With r2SCAN, we obtain for the Mössbauer hyperfine parameters of 189Os in double perovskite Sr$_{2}$CuOsO$_{6}$ an Os IS (vs. 189Ir source) of -0.97 mm/s.
With r2SCAN+U, we obtain for triclinic Ba$_{3}$TiTa$_{2}$O$_{9}$ (No. 2) a magnitude of C$_{Q}$(Ta) of 169 MHz and a highest Ta NQR frequency of 34.1 MHz.
Calculations on the (101) surface of VAuGa (P4/nmm) (ending in Au over V) with r2SCAN yield a sphere-integrated magnetic moment of the topmost vanadium atoms of 2.07 Bohr magnetons.
Calculations on trigonal CaBiRuO$_{6}$ (No. 163) with r2SCAN yield a shear modulus μ of 47.7 GPa, an E of 123 GPa, a Poisson coefficient of 0.29, a mass per unit volume of 6.01 g/cc, a modulus of hydrostatic compression of 87.4 GPa and a universal anisotropy of 0.78.
Calculations on rock-salt NaH(100) on monoclinic In$_{2}$Ge$_{2}$O$_{7}$(010) with r2SCAN+rVV10 with HSE06 band edges yield a band offset VBM(film) − VBM(substrate) of 2.36 eV and a band offset CBM(film) − CBM(substrate) of 3.38 eV.
With r2SCAN, we obtain for orthorhombic Co$_{2}$HfSi (No. 63) an elastic stiffness constant C$_{44}$ of 115 GPa, an elastic stiffness constant C$_{55}$ of 141 GPa and an elastic stiffness constant C$_{66}$ of 154 GPa.
With r2SCAN+rVV10, we obtain for rhombohedral CuGeAsTe (No. 160) a mass per unit volume of 5.81 g/cc, an energy relative to the most stable decomposition products of 50 meV per atom, a cohesive energy per atom of 3.48 eV per atom and a total density of states (TDOS) at E$_{F}$ of 0.25 per eV per atom.
Calculations on triclinic BaHgSn$_{2}$Br$_{8}$ (No. 2) with r2SCAN+rVV10 yield a ΔH$_{f}$ of -1.11 eV per atom.